Calculated properties

[r2SCAN+rVV10] Ga₂Y₃Te₂ in P-6m2: volume of the conventional unit cell = 179.8 Å³, number of atoms in the cell = 7
[r2SCAN+U] MnLiCl₃ in C2/m: volume of the unit cell = 427.6 Å³, number of atoms in the cell = 20
[mBEEF] CaKI₂Br in Cmcm: volume of the conventional unit cell (Z = 4) = 786.9 Å³
[r2SCAN+rVV10] NbBr2 in C2/m: volume of the conventional unit cell = 1058 Å³, number of formula units Z = 12, volume per atom = 29.40 Å³
[r2SCANh] LiNO₃ in R-3c: unit cell volume (hexagonal axes, 30 atoms) = 281.1 Å³
[r²SCAN] In₃ZnSbTe₄ in P1: cell volume = 313.0 Å³, number of atoms in the cell = 9
[vdW-DF-cx] zircon-type VYO₄: unit cell volume (Z = 4) = 318.8 Å³, volume per atom = 13.28 Å³
[MACE-MPA-0 (machine-learned potential)] Pt₂Mo₂TiTa₃ in I4mm: cell volume = 265.3 Å³, number of formula units Z = 2
[MACE-MPA-0+D3(BJ) (machine-learned potential)] PtSnHfSe₆ in Cm: volume of the unit cell = 425.5 Å³, number of formula units Z = 2, volume per atom = 23.64 Å³
[r2SCAN+rVV10] BaSe2F10 in C2/c: cell volume = 723.3 Å³, number of atoms in the cell = 52
[r2SCAN+rVV10] HgRb₂Cl₄ in I4/mmm: conventional cell volume = 445.6 Å³, number of formula units Z = 2
[GGA-PBEsol] VZr₄C₃N₂ in R-3m: cell volume V (hexagonal axes) = 347.2 Å³, number of formula units Z = 3
[r2SCAN+rVV10] Ba₂OSe in Cmc2₁: cell volume V = 508.5 Å³, number of formula units Z = 4, volume per atom = 31.78 Å³
[MACE-MPA-0 (machine-learned potential)] Pb₂KTlI₆ in P4/mmm: unit cell volume = 509.4 Å³, number of atoms in the cell = 10
[r²SCAN] Rb₂Cs₂OI₂ in I4/mmm: unit-cell volume (14 atoms) = 609.2 Å³
[r²SCAN] Zn₅Pd₆Ca in Cmmm: unit cell volume (Z = 2) = 359.0 Å³, volume per atom = 14.96 Å³